Calculated properties

Task: estimate the r2SCAN+rVV10 shifted to the HSE06 gap result for monoclinic Tl3YI6 (C2).
Answer: long-wavelength index of refraction 2.20, ε_inf 4.84, refractive index at 589 nm 2.33, birefringence Δn at long wavelengths 0.098, birefringence value (Δn) at λ = 589 nm 0.127 and V_d 12

Q: What does r2SCAN+rVV10 shifted to the HSE06 gap give for monoclinic HgSH (P21/c)?
A: The long-wavelength index of refraction is 2.52, the ε_inf is 6.36, the refractive index at 589 nm is 2.76, the birefringence Δn at long wavelengths is 0.629, the birefringence value (Δn) at λ = 589 nm is 0.868 and the absorption threshold for vertical transitions at α = 1 μm⁻¹ is 2.73 eV.

Task: estimate the r2SCAN+U shifted to the HSE06 gap result for Rb2NaUCl6 (P21/c).
Answer: long-wavelength index of refraction 1.67, ε_inf 2.78, refractive index at 589 nm 1.71, birefringence Δn at long wavelengths 0.003, birefringence value (Δn) at λ = 589 nm 0.003 and V_d 19

Q: What does r2SCAN shifted to the HSE06 gap give for orthorhombic strontium chromate(VI) (SrCrO4) (Cmcm)?
A: The long-wavelength index of refraction is 1.96, the ε_inf is 3.86, the refractive index at 589 nm is 2.03, the birefringence Δn at long wavelengths is 0.082, the birefringence value (Δn) at λ = 589 nm is 0.093 and the V_d is 19.
Experiment gives SrCrO4 (P21/c) a refractive index of 2.01.

Task: estimate the r2SCAN+rVV10 shifted to the HSE06 gap result for orthorhombic RbAuPuS3 (Cmcm).
Answer: long-wavelength index of refraction 2.71, ε_inf 7.37, refractive index at 589 nm 2.49, birefringence Δn at long wavelengths 0.728, birefringence value (Δn) at λ = 589 nm 0.231 and absorption threshold for vertical transitions at α = 1 μm⁻¹ 1.52 eV

Q: What does r2SCAN shifted to the HSE06 gap give for trigonal indium tellurate (In2TeO6) (P321)?
A: The long-wavelength index of refraction is 1.94, the ε_inf is 3.75, the refractive index at 589 nm is 1.98, the birefringence Δn at long wavelengths is 0.028, the birefringence value (Δn) at λ = 589 nm is 0.026 and the V_d is 30.

Task: estimate the r2SCAN shifted to the HSE06 gap result for Na5PaO5 (C2/m).
Answer: long-wavelength index of refraction 1.72, ε_inf 2.96, refractive index at 589 nm 1.75, birefringence Δn at long wavelengths 0.034, birefringence value (Δn) at λ = 589 nm 0.034 and V_d 32

Task: estimate the r2SCAN shifted to the HSE06 gap result for monoclinic RbK2YF6 (P21/c).
Answer: long-wavelength index of refraction 1.40, ε_inf 1.96, refractive index at 589 nm 1.41, birefringence Δn at long wavelengths 0.006, birefringence value (Δn) at λ = 589 nm 0.006 and V_d 97

Q: What does r2SCAN+rVV10 shifted to the HSE06 gap give for triclinic OsBr3Cl2 (P-1)?
A: The long-wavelength index of refraction is 2.64, the ε_inf is 6.98, the refractive index at 589 nm is 3.06, the birefringence Δn at long wavelengths is 0.227, the birefringence value (Δn) at λ = 589 nm is 0.765 and the absorption threshold for vertical transitions at α = 1 μm⁻¹ is 1.57 eV.

Q: What does r2SCAN+rVV10 shifted to the HSE06 gap give for rhombohedral LiTlPb2Br6 (R3)?
A: The long-wavelength index of refraction is 2.14, the ε_inf is 4.58, the refractive index at 589 nm is 2.25, the birefringence Δn at long wavelengths is 0.016, the birefringence value (Δn) at λ = 589 nm is 0.015 and the V_d is 13.

Task: estimate the r2SCAN+rVV10 shifted to the HSE06 gap result for InAlF6 (C2/m).
Answer: long-wavelength index of refraction 1.45, ε_inf 2.11, refractive index at 589 nm 1.46, birefringence Δn at long wavelengths 0.051, birefringence value (Δn) at λ = 589 nm 0.052 and V_d 97

Q: What does r2SCAN+rVV10 shifted to the HSE06 gap give for monoclinic KGa3Cl8 (C2/m)?
A: The long-wavelength index of refraction is 1.72, the ε_inf is 2.96, the refractive index at 589 nm is 1.75, the birefringence Δn at long wavelengths is 0.043, the birefringence value (Δn) at λ = 589 nm is 0.046 and the V_d is 32.

Task: estimate the r2SCAN+rVV10 shifted to the HSE06 gap result for monoclinic Tl3La2AcS6 (C2/m).
Answer: long-wavelength index of refraction 2.49, ε_inf 6.20, refractive index at 589 nm 2.65, birefringence Δn at long wavelengths 0.003, birefringence value (Δn) at λ = 589 nm 0.002 and V_d 12

Q: What does r2SCAN+rVV10 shifted to the HSE06 gap give for orthorhombic PuIBrCl (Imm2)?
A: The long-wavelength index of refraction is 1.88, the ε_inf is 3.54, the refractive index at 589 nm is 1.93, the birefringence Δn at long wavelengths is 0.143, the birefringence value (Δn) at λ = 589 nm is 0.170 and the V_d is 23.

Q: What does r2SCAN shifted to the HSE06 gap give for La2MnO2Se2 (Cmc21)?
A: The long-wavelength index of refraction is 2.42, the ε_inf is 5.84, the refractive index at 589 nm is 2.57, the birefringence Δn at long wavelengths is 0.113, the birefringence value (Δn) at λ = 589 nm is 0.169 and the absorption threshold for vertical transitions at α = 1 μm⁻¹ is 2.89 eV.

Q: What does r2SCAN+rVV10 shifted to the HSE06 gap give for triclinic Rb2AuBr2Cl2 (P-1)?
A: The long-wavelength index of refraction is 1.97, the ε_inf is 3.88, the refractive index at 589 nm is 1.62, the birefringence Δn at long wavelengths is 0.597, the birefringence value (Δn) at λ = 589 nm is 0.383 and the absorption threshold for vertical transitions at α = 1 μm⁻¹ is 1.60 eV.

Q: What does r2SCAN+rVV10 shifted to the HSE06 gap give for orthorhombic dibismuth tritelluride (Bi2Te3) (Fmm2)?
A: The long-wavelength index of refraction is 4.44, the ε_inf is 19.8, the refractive index at 589 nm is 6.47, the birefringence Δn at long wavelengths is 0.236, the birefringence value (Δn) at λ = 589 nm is 0.152 and the absorption threshold for vertical transitions at α = 1 μm⁻¹ is 1.28 eV.
Experiment gives Bi2Te3 (phase not stated) a refractive index of 9.2 (mean over infrared transmission region) and an electronic permittivity of 85 (in the basal plane, 15 K, infrared reflectance).

Q: What does r2SCAN shifted to the HSE06 gap give for Bi4Ti3O12 (C2/m)?
A: The long-wavelength index of refraction is 2.39, the ε_inf is 5.69, the refractive index at 589 nm is 2.47, the birefringence Δn at long wavelengths is 0.108, the birefringence value (Δn) at λ = 589 nm is 0.125 and the V_d is 22.
In experiments on Bi4Ti3O12 (phase not stated), the refractive index is 2.59 (single crystal).

Task: estimate the r2SCAN+rVV10 shifted to the HSE06 gap result for triclinic C14H20N2O (P-1).
Answer: long-wavelength index of refraction 1.66, ε_inf 2.76, refractive index at 589 nm 1.68, birefringence Δn at long wavelengths 0.081, birefringence value (Δn) at λ = 589 nm 0.090 and V_d 56

Q: What does r2SCAN shifted to the HSE06 gap give for Ag3Mg(AsO4)2 (P1)?
A: The long-wavelength index of refraction is 2.16, the ε_inf is 4.65, the refractive index at 589 nm is 1.63, the birefringence Δn at long wavelengths is 0.227, the birefringence value (Δn) at λ = 589 nm is 0.711 and the absorption threshold for vertical transitions at α = 1 μm⁻¹ is 1.32 eV.

Q: What does r2SCAN shifted to the HSE06 gap give for triclinic Ca4TiN4 (P-1)?
A: The long-wavelength index of refraction is 2.36, the ε_inf is 5.55, the refractive index at 589 nm is 2.52, the birefringence Δn at long wavelengths is 0.061, the birefringence value (Δn) at λ = 589 nm is 0.080 and the absorption threshold for vertical transitions at α = 1 μm⁻¹ is 2.94 eV.

Q: What does r2SCAN shifted to the HSE06 gap give for trigonal CsAcMo2O8 (P-3m1)?
A: The long-wavelength index of refraction is 1.73, the ε_inf is 2.99, the refractive index at 589 nm is 1.76, the birefringence Δn at long wavelengths is 0.040, the birefringence value (Δn) at λ = 589 nm is 0.042 and the V_d is 33.

Q: What does r2SCAN+U shifted to the HSE06 gap give for K2NaCrF6 (Fm-3m)?
A: The long-wavelength index of refraction is 1.45, the ε_inf is 2.09, the refractive index at 589 nm is 1.45, the V_d is 87, the absorption threshold for vertical transitions at α = 1 μm⁻¹ is 8.62 eV and the calculated absorption onset energy minus bandgap is 2.72 eV.

Q: What does r2SCAN shifted to the HSE06 gap give for trigonal Pr2H2SeS (P-3m1)?
A: The long-wavelength index of refraction is 2.65, the ε_inf is 7.01, the refractive index at 589 nm is 2.83, the birefringence Δn at long wavelengths is 0.097, the birefringence value (Δn) at λ = 589 nm is 0.143 and the V_d is 11.

Q: What does r2SCAN+U shifted to the HSE06 gap give for monoclinic AgCoF5 (C2/m)?
A: The long-wavelength index of refraction is 1.78, the ε_inf is 3.18, the refractive index at 589 nm is 1.88, the birefringence Δn at long wavelengths is 0.439, the birefringence value (Δn) at λ = 589 nm is 0.547 and the V_d is 9.6.

Q: What does r2SCAN shifted to the HSE06 gap give for orthorhombic Na2FeS2 (Ibam)?
A: The long-wavelength index of refraction is 2.19, the ε_inf is 4.78, the refractive index at 589 nm is 2.45, the birefringence Δn at long wavelengths is 0.406, the birefringence value (Δn) at λ = 589 nm is 0.817 and the absorption threshold for vertical transitions at α = 1 μm⁻¹ is 2.54 eV.

Q: What does r2SCAN+rVV10 shifted to the HSE06 gap give for Rb2TeS (Pnma)?
A: The long-wavelength index of refraction is 2.16, the ε_inf is 4.67, the refractive index at 589 nm is 2.34, the birefringence Δn at long wavelengths is 0.493, the birefringence value (Δn) at λ = 589 nm is 0.704 and the absorption threshold for vertical transitions at α = 1 μm⁻¹ is 2.99 eV.

Task: estimate the r2SCAN+rVV10 shifted to the HSE06 gap result for monoclinic C10H18N2NiO8 (P21/c).
Answer: long-wavelength index of refraction 1.66, ε_inf 2.76, refractive index at 589 nm 1.69, birefringence Δn at long wavelengths 0.174, birefringence value (Δn) at λ = 589 nm 0.194 and V_d 26

Task: estimate the r2SCAN shifted to the HSE06 gap result for YSb3O9 (P21/m).
Answer: long-wavelength index of refraction 1.95, ε_inf 3.81, refractive index at 589 nm 1.99, birefringence Δn at long wavelengths 0.047, birefringence value (Δn) at λ = 589 nm 0.047 and V_d 32

Q: What does r2SCAN shifted to the HSE06 gap give for rhombohedral NaSr3IrO6 (R-3c)?
A: The long-wavelength index of refraction is 2.42, the ε_inf is 5.84, the refractive index at 589 nm is 1.52, the birefringence Δn at long wavelengths is 0.184, the birefringence value (Δn) at λ = 589 nm is 1.056 and the absorption threshold for vertical transitions at α = 1 μm⁻¹ is 1.41 eV.

Q: What does r2SCAN shifted to the HSE06 gap give for orthorhombic MgCdPu2O8 (Cmmm)?
A: The long-wavelength index of refraction is 2.45, the ε_inf is 6.01, the refractive index at 589 nm is 2.99, the birefringence Δn at long wavelengths is 0.956, the birefringence value (Δn) at λ = 589 nm is 2.032 and the absorption threshold for vertical transitions at α = 1 μm⁻¹ is 2.44 eV.

Task: estimate the r2SCAN shifted to the HSE06 gap result for orthorhombic RbTlF2 (Pmc21).
Answer: long-wavelength index of refraction 1.75, ε_inf 3.06, refractive index at 589 nm 1.80, birefringence Δn at long wavelengths 0.027, birefringence value (Δn) at λ = 589 nm 0.040 and V_d 22